DFT results

DFT-HSE06 run on Fe4Ta2O9 (#9) finished: theoretical E_gap = 3.05 eV
DFT-r2SCAN run on RbAg3S2 (#12) finished: theoretical E_gap = 0.58 eV
DFT-r2SCAN run on Ho (#225) finished: Ho 5d orbital occupancy per atom = 2.1, DOS-weighted average of E − EF over occupied Ho 5d states = -0.99 eV
DFT-r2SCAN run on Rh4Pd5Ge4 (#87) finished: ε2 at 0.5 eV excluding the intraband (Drude) term = 100, ε2 at 0.75 eV excluding the intraband (Drude) term = 55, ε2 at 1 eV excluding the intraband (Drude) term = 38, ε2 at 1.25 eV excluding the intraband (Drude) term = 28, ε2 at 1.5 eV excluding the intraband (Drude) term = 24, ε2 at 2 eV excluding the intraband (Drude) term = 19
DFT-HSE06 run on NaLiTeCl6 (#163) finished: theoretical minimum vertical gap between the valence and conduction bands = 4.00 eV, theoretical Eg (with SOC) = 3.59 eV, theoretical direct band gap with SOC = 3.64 eV
MACE-MPA-0+D3(BJ) (machine-learned potential) run on Sb2Te2S (#12) finished: mean atomic volume = 29.2 A^3/atom
DFT-HSE06 run on WO2 (Pmn21) finished: theoretical minimum vertical gap between the valence and conduction bands = 1.51 eV, mass density = 10.88 g/cc, ΔE vs. competing phases = 78 meV atom⁻¹; vs measured: WO2 (monoclinic, P21/c): density 10.82 g/cm³ (X-ray density)
r²SCAN with HSE06 band edges run on Mg2HgZnS4 (#121), samarium-for-mercury substitution (Sm_Hg), at the chemical potential limit most favorable to the defect finished: formation energy (charge +1, Fermi level at VBM) = -0.37 eV, formation energy (charge 0, Fermi level at VBM) = 2.39 eV, formation energy (charge -1, Fermi level at VBM) = 5.27 eV
vdW-DF3-opt1 run on Sc2FeCuCo4C2 (#139) finished: theoretical E_gap = 0.00 eV
DFT-HSE06 run on hexagonal GaN, magnesium–fluorine defect pair (Mg_Ga–F_i) (remark: Mg_Ga–F_i can rearrange into a lower defect; F_i can rearrange into a lower defect) finished: Eb (positive = bound) for Mg_Ga^{-} + F_i^{+} ⇌ (Mg_Ga–F_i)^{0} = 1.23 eV, Eb (positive = bound) for Mg_Ga^{-} + F_i^{0} ⇌ (Mg_Ga–F_i)^{-} = 0.74 eV, Eb (positive = bound) for Mg_Ga^{-} + F_i^{-} ⇌ (Mg_Ga–F_i)^{2-} = 0.03 eV
r²SCAN+rVV10 run on Hf6Ge7Se7 (Amm2) finished: mean atomic volume = 19.3 A^3/atom
r²SCAN+U run on Cu3FeCmTi3O12 (#148) finished: energy above hull (E_hull) = 19 meV atom⁻¹, mass density = 6.70 g/cc, total magnetic moment = 9 μB per formula unit, ΔEf with SOC = -2.406 eV per atom
DFT-r2SCAN run on Ba3Cu3Sc4O12(100) slab (#140), top layer 2 O, then Ba, from the bulk band edges finished: valence band maximum below the vacuum level = 4.75 eV
DFT-HSE06 run on Ba4BiAsO8 (#65), [100] axis strained uniaxially by +0.75% finished: d_max from Bi to its first coordination shell = 2.312 angstrom, ⟨ε⊥⟩ = -0.218 %
r²SCAN+rVV10 run on WO3 (Pnma) (remark: no self-trapped carrier was found) finished: self-trapping energy of the electron polaron = 0.00 eV
DFT-HSE06 run on monoclinic Ga2O3, beryllium–zinc defect pair (Be_Ga–Zn_Ga) finished: Eb (positive = bound) for EF at midgap = -0.33 eV, Eb (positive = bound) for EF at the CBM = -0.33 eV, Eb (positive = bound) for neutral defects = 0.74 eV